Computed values

Ca2NiSn8 in P4/mmm, tetragonal; r2SCAN; unscreened Drude plasma energy 4.53 eV; lowest principal unscreened plasma frequency 4.48 eV; ħω of the lowest plasmon 13.52 eV; LSPR quality factor −ε′/ε″ (λ = 633 nm) 1.1; solar absorptance αs (opaque) 22 %; visible light transmission (VLT) through a 10 nm film 18 %
ordered InAs0.5Sb0.5 in I-42d, tetragonal; PBEsol; atomic volume 31.3 Å³/atom